First-principles data

| Formula | Space group | Functional | Vibrational Helmholtz free energy at 50 K [meV/atom] | Vibrational Helmholtz free energy at 100 K [meV/atom] | Vibrational Helmholtz free energy at 200 K [meV/atom] | Vibrational Helmholtz free energy at 298 K [meV/atom] | Vibrational Helmholtz free energy at 600 K [meV/atom] | Vibrational Helmholtz free energy at 1000 K [meV/atom] |
|---|---|---|---|---|---|---|---|---|
| sodium silver lead bromide NaAgPbBr4 | Imma, orthorhombic | r2SCAN+rVV10 | 14 | 4 | -31 | -78 | -266 | -575 |